DFT results

| Formula | Space group | Functional | Magnetic moment [μB per formula unit] |
|---|---|---|---|
| hexagonal CsRb2Mn3F9 | P63/mmc, #194 | PBE+U | 0.00 |
| tetragonal CrMoO4 | I41md, #109 | r²SCAN+U | 4.00 |